{"compound": "ZnTe", "space_group": "F-43m", "system": "at 0.5 GPa", "experiment": "ZnTe (F-43m) at ambient pressure: electron mass = 0.124 m_e", "method": "GLLB-SC", "me* [m_0]": 0.10}